Task: estimate the HSE12 result for the Mg-Cu-Zn compound MgCuZn2 [I4/mmm, #139].
Answer: unit-cell volume (8 atoms) 120.4 Å³

Task: estimate the r²SCAN result for Tl2BrCl [Fm-3m, #225].
Answer: unit cell volume (16 atoms) 482.2 Å³